With DFT (r2SCAN), we obtain for Pd3YSi (P4mm) an unscreened Drude plasma energy of 5.01 eV, a lowest bare plasma energy over all polarisations of 4.61 eV, a lowest plasmon energy of 13.40 eV, a plasmonic FOM (−Re ε/Im ε) at 633 nm of 0.48, a solar-weighted absorptance of an optically thick sample of 36 % and a luminous transmittance T_lum for a 10 nm thin film of 31 %.

With DFT (r2SCAN), we obtain for Au2AgBaSi (P4/mmm) an unscreened Drude plasma energy of 5.85 eV, a lowest bare plasma energy over all polarisations of 3.63 eV, a lowest plasmon energy of 10.74 eV, a plasmonic FOM (−Re ε/Im ε) at 633 nm of 0.06, a solar-weighted absorptance of an optically thick sample of 44 % and a luminous transmittance T_lum for a 10 nm thin film of 40 %.

Calculations on Ni4LaGe2 (I4/mcm) with DFT (r2SCAN) yield an unscreened Drude plasma energy of 3.40 eV, a lowest bare plasma energy over all polarisations of 3.01 eV, a lowest plasmon energy of 14.82 eV, a plasmonic FOM (−Re ε/Im ε) at 633 nm of 0.06, a solar-weighted absorptance of an optically thick sample of 46 % and a luminous transmittance T_lum for a 10 nm thin film of 32 %.

Calculations on Cu5PtPd2 (I4/mmm) with DFT (r2SCAN) yield an unscreened Drude plasma energy of 5.30 eV, a lowest bare plasma energy over all polarisations of 5.11 eV, a plasmonic FOM (−Re ε/Im ε) at 633 nm of 0.61, a solar-weighted absorptance of an optically thick sample of 31 %, a luminous transmittance T_lum for a 10 nm thin film of 27 % and a hyperbolic window width of 0.00 eV.

Calculations on Ag2PdCa5 (Pbam) with DFT (r2SCAN) yield an unscreened Drude plasma energy of 3.17 eV, a lowest bare plasma energy over all polarisations of 2.63 eV, a lowest plasmon energy of 9.96 eV, a plasmonic FOM (−Re ε/Im ε) at 633 nm of 1.4, a solar-weighted absorptance of an optically thick sample of 31 % and a luminous transmittance T_lum for a 10 nm thin film of 51 %.

Calculations on face-centered cubic ruthenium with DFT (r2SCAN) yield an unscreened Drude plasma energy of 10.77 eV, a lowest plasmon energy of 10.15 eV, a plasmonic FOM (−Re ε/Im ε) at 633 nm of 0.46, a solar-weighted absorptance of an optically thick sample of 20 %, a luminous transmittance T_lum for a 10 nm thin film of 7 % and an average interband ε₂ between 800 and 2500 nm of 48.

Calculations on Ga3ScLa (Cmcm) with DFT (r2SCAN) yield an unscreened Drude plasma energy of 2.74 eV, a lowest bare plasma energy over all polarisations of 1.75 eV, a lowest plasmon energy of 13.43 eV, a solar-weighted absorptance of an optically thick sample of 49 %, a luminous transmittance T_lum for a 10 nm thin film of 29 % and a hyperbolic window width of 0.04 eV.

Calculations on Ti4N3 (C2/m) with DFT (r2SCAN) yield an unscreened Drude plasma energy of 3.66 eV, a lowest bare plasma energy over all polarisations of 3.28 eV, a lowest plasmon energy of 14.74 eV, a solar-weighted absorptance of an optically thick sample of 45 %, a luminous transmittance T_lum for a 10 nm thin film of 25 % and a hyperbolic window width of 0.00 eV.

Calculations on RuNiHf2 (P4/mmm) with DFT (r2SCAN) yield an unscreened Drude plasma energy of 3.53 eV, a lowest bare plasma energy over all polarisations of 3.21 eV, a lowest plasmon energy of 12.83 eV, a solar-weighted absorptance of an optically thick sample of 46 %, a luminous transmittance T_lum for a 10 nm thin film of 28 % and a hyperbolic window width of 0.00 eV.